r2SCAN run on MnFe3 (space group Pm-3m) finished: modulus of rigidity = 85 GPa, Young's modulus (Y) = 216 GPa
r2SCAN+rVV10 run on SbAsP2 (space group R3m) finished: Sb 5s PDOS at EF (states/eV/Sb atom) = 0.014, Sb 5p PDOS at EF (states/eV/Sb atom) = 0.13, As 4s PDOS at EF (states/eV/As atom) = 0.016, As 4p PDOS at EF (states/eV/As atom) = 0.14, P 3p PDOS at EF (states/eV/P atom) = 0.078
r2SCAN run on Sr3FeN3 (space group Cmcm) finished: incompressibility = 76 GPa
r2SCAN run on Ca2TiSn2O8 (space group C2/m) finished: hole eff. mass (7° from a) = 2.0 m_e, effective hole mass parallel to b = 3.1 m_e, valence-band hole effective mass at an angle of 7° to the reciprocal axis c* = 7.2 m_e
r2SCAN+rVV10 run on KAuTe2 (space group P4/mbm) finished: occupation n_5p per Te atom = 4.6, mean energy of the filled tellurium 5p states measured from the valence band edge = -2.07 eV
r2SCAN+rVV10 run on a-Al-Mg-Ca-O-N (cation ratio Al:Mg:Ca = 61:23:16, N/(N+O) = 0.47) (remark: a learned potential made the glass) finished: density ρ = 2.98 g/cm3
r2SCAN shifted to the HSE06 gap run on LuGaF6 (space group Fm-3m) finished: n(0) = 1.39, high-frequency dielectric constant = 1.93, refractive index at 589 nm = 1.39, constringence = 110, optical absorption edge at 1 μm⁻¹ (direct transitions only) = 8.92 eV, calculated blueshift of the absorption onset from the bandgap = 0.04 eV
r2SCAN+rVV10 run on Ba2SrYS4 (space group P2/m) finished: real part of the dielectric function at 633 nm = 2.2, imaginary part of the dielectric function at 633 nm = 0.32
r2SCAN+U+rVV10 run on Mn2VCl6 (space group C2/m) finished: calculated energy band gap = 2.83 eV
r2SCAN+rVV10 with HSE06 band edges run on BaCaMgSbP (space group Cmc21), C on Sb's site (remark: further charges may be stable) finished: number of unpaired electrons in the +2 charge state = 1, number of unpaired electrons in the 0 charge state = 1, number of unpaired electrons in the -1 charge state = 0.00
r2SCAN run on La5Pd2Ge5 (space group C2/m) finished: shortest Pd–Ge bond length = 2.61 Å, Ge–Ge nearest-neighbor distance = 2.94 Å, shortest La–Ge bond length = 3.09 Å, shortest La–Pd bond length = 3.14 Å
r2SCAN run on NiPdPt6 (space group P4/mmm) finished: spin polarization P at the Fermi energy = -26 %
r2SCAN run on YAu2Zn4 (space group P42/mnm) finished: real part of the dielectric function at 633 nm = -8.8, imaginary part of the dielectric function at 633 nm = 21
r2SCAN run on Ti2Ir (space group I4/mmm) finished: elastic modulus c11 = 339 GPa, elastic modulus c12 = 123 GPa, elastic modulus c13 = 140 GPa, elastic modulus c33 = 272 GPa, elastic modulus c44 = 129 GPa, elastic modulus c66 = 107 GPa
r2SCAN+SOC run on Mn3Pt (space group Pmmn) finished: Pt orbital moment for magnetization along the b axis = 0.030 Bohr magnetons
r2SCAN+rVV10 run on CsK2CuS2 (space group Pnnm) finished: unsigned quadrupole coupling constant (QCC) of K = 1.50 MHz, highest zero-field quadrupole resonance frequency of the K nuclei = 0.766 MHz, principal EFG component Vzz at the Cu site = -10.7 ×10²¹ V/m², Cu-site field-gradient asymmetry parameter = 0.04, unsigned quadrupole coupling constant (QCC) of Cu = 56.9 MHz, highest zero-field quadrupole resonance frequency of the Cu nuclei = 28.5 MHz
HSE06 run on Y2FeRuO7 (space group Imma) finished: maximum absolute local magnetic moment on Fe (atomic-sphere integration) = 4.01 Bohr magnetons, maximum absolute local magnetic moment on Ru (atomic-sphere integration) = 1.63 Bohr magnetons, maximum absolute local magnetic moment on O (atomic-sphere integration) = 0.20 Bohr magnetons
r2SCAN+rVV10 with HSE06 band edges run on Mg2Ga2SeS4 (space group P-3m1), interstitial H, in the growth that favours it most finished: formation energy in the +1 charge state with the Fermi level at the valence band maximum = 0.77 eV, formation energy in the -1 charge state with the Fermi level at the valence band maximum = 2.60 eV
HSE06+SOC run on Cu3NbTe3Se (space group R3m) finished: intrinsic electrical conductivity in the a direction divided by the relaxation time at 900 K = 0.0014 ×10¹⁸ per Ω m s, ratio of c-axis electrical conductivity to relaxation time at 900 K without doping = 0.0011 ×10¹⁸ per Ω m s
r2SCAN run on NbMoFe4 (space group F-43m) finished: mean Bader basin volume V_Bader of Nb = 14.2 Å3, mean Bader basin volume V_Bader of Mo = 16.6 Å3, mean Bader basin volume V_Bader of Fe = 12.3 Å3
r2SCAN+rVV10 run on amorphous Ge20As19Te61 (remark: a learned potential made the glass) finished: density ρ = 5.378 g/cm3, Young's modulus (Y) = 22.714 GPa, average coordination number = 2.650, average bond length d_avg = 2.653 Å, formation energy E_f = 0.080 eV atom⁻¹
r2SCAN run on LiAgS4O14 (space group P-1) finished: E_form = -1.24 eV atom⁻¹
BEEF-vdW run on Ti3PtS4Se2Te2 (space group P1) finished: cell volume per atom = 24.0 Å^3/atom
SG4 run on xenon(II) chloride (XeCl2) (space group I4/mmm) (remark: doubtful) finished: electron effective mass m* = 1.43 m_e
r2SCAN run on Sn3Te4 (space group Cmmm) finished: E_form = -0.21 eV atom⁻¹
r2SCAN run on (110) CaAuInGa surface (space group C2/m), 8.2 Å thick film (remark: doubtful) finished: electronic density of states near the Fermi level (within about 0.2 eV) = 0.417 states/eV per atom
MACE-MPA-0 (machine-learned potential) run on Ti4RhCu3 (space group P4mm) finished: frequency of the lowest Γ-point optical mode (negative values denote imaginary frequencies) = 46.83 1/cm
r2SCAN+U+rVV10 run on LiMn3Al2O6(OH)6 (space group C2/m) finished: energy above the hull (EAH) = 0.0 meV/atom, density ρ = 3.39 g/cm3
r2SCAN+rVV10 run on Nb2CS2/1L α-In2Se3 (tetrahedral In down) junction finished: rigid work of separation = 0.263 J m-2, interfacial separation d_int = 3.33 Å, WF of the contact = 5.90 eV, change in vacuum level upon adsorption of the 2D material = 0.743 eV
SOGGA run on Mn6Al5Ge (space group Cmmm) finished: net magnetization = 0.83 μB/atom
r2SCAN run on Sc3Zn2Al4 (space group C2/m) finished: DOS(EF) = 0.47 per eV per atom
r2SCAN+rVV10 run on BaYAgSe3 (space group Cmcm) finished: electron effective mass m* = 0.68 m_e